Computed values

With HSEsol, we obtain for Cu$_{3}$Rh$_{2}$ in R$\bar{3}$m a N(E) within ~0.2 eV of E$_{F}$ of 0.569 states/eV per atom. Calculations on Al$_{4}$Cu$_{4}$NiCo in Cm (+1% uniaxial strain along [001]) with r²SCAN yield a N(E) within ~0.2 eV of E$_{F}$ of 0.508 states/eV per atom, a strain energy of 0.539 meV atom⁻¹ and a longitudinal stress in uniaxial tension (+) or compression (−) of 1.423 GPa. With PBEsol, we obtain for CuNb$_{2}$ in P4/nmm a N(E) within ~0.2 eV of E$_{F}$ of 0.775 states/eV per atom, an orientationally averaged unscreened plasma frequency of 4.937 eV, a Drude ħω_p (ab-plane component) of 5.286 eV, a c-axis Drude plasma frequency of 4.150 eV, a directionally averaged resistivity–mean free path product of 9.825 10⁻¹⁶ Ω m² and an in-plane ρλ product of 8.425 10⁻¹⁶ Ω m². Calculations on NbZrSr$_{2}$O$_{6}$ in I4/m with PBEsol yield a N(E) within ~0.2 eV of E$_{F}$ of 0.233 states/eV per atom. With HSE06, we obtain for Ta3Rh in Pm-3n a N(E) within ~0.2 eV of E$_{F}$ of 0.273 states/eV per atom. With HSE06, we obtain for the (110) face of Ni$_{4}$CoSc$_{5}$ in P4/mmm (4.4 Å film) a N(E) within ~0.2 eV of E$_{F}$ of 0.518 states/eV per atom, a DOS spin polarization near E$_{F}$ of -8.46 % and a maximum local spin moment of 1.610 Bohr magnetons. With mBEEF, we obtain for AlNi$_{2}$Y$_{2}$ in Immm a N(E) within ~0.2 eV of E$_{F}$ of 0.672 states/eV per atom. With vdW-DF-cx, we obtain for Hf2RhNi in P4/mmm a N(E) within ~0.2 eV of E$_{F}$ of 0.961 states/eV per atom. With OFR2, we obtain for SnNbHfS$_{6}$ in R3 a N(E) within ~0.2 eV of E$_{F}$ of 0.253 states/eV per atom. Calculations on Cr3Si-type PtMo$_{3}$ with LDA (VWN) yield a N(E) within ~0.2 eV of E$_{F}$ of 1.058 states/eV per atom. With LDA, we obtain for AlIn$_{2}$BN$_{4}$ in P$\bar{6}$m2 a N(E) within ~0.2 eV of E$_{F}$ of 0.034 states/eV per atom. Calculations on Nb$_{4}$P$_{5}$ in I4/m with r²SCAN yield a N(E) within ~0.2 eV of E$_{F}$ of 0.522 states/eV per atom. Calculations on NiTa$_{3}$W$_{2}$ in P4/mmm (+6.75% shear strain between [001] and [100]) with rev-vdW-DF2 yield a N(E) within ~0.2 eV of E$_{F}$ of 0.947 states/eV per atom. With HSE06, we obtain for WV$_{3}$Si$_{2}$ in Fmm2 (on the lattice of Ta3WSi2) a N(E) within ~0.2 eV of E$_{F}$ of 0.619 states/eV per atom. Calculations on MoAg in P21/m with SCAN yield a N(E) within ~0.2 eV of E$_{F}$ of 0.489 states/eV per atom. With PBEsol, we obtain for HfN in F-43m a N(E) within ~0.2 eV of E$_{F}$ of 0.317 states/eV per atom, a G$_{Hill}$ of 85.72 GPa, a Hill-averaged Young's modulus of 226.1 GPa, a relative energy E$_{rel}$ (reference: P63/mmc structure) of 328.1 meV atom⁻¹, a Poisson's ratio ν$_{H}$ in the Hill approximation of 0.319 and a polycrystalline longitudinal sound velocity of 5.393 km s⁻¹. In experiments on HfN (cubic, Fm-3m), the shear modulus is 202 GPa and the Poisson's ratio is 0.25. In experiments on HfN (rock salt, Fm-3m), the Young's modulus is 498 GPa (orientation average from single-crystal elastic constants).